EAM (force field) run on AgAl4 (P-6m2) (remark: doubtful: it relaxed to a cell whose proportions differ from the given one's by over 8%) finished: unit cell volume (10 atoms) = 169.4 Å³
HSE06 run on WAlS4 (P21/c) finished: unit cell volume = 219.6 Å³, number of formula units Z = 2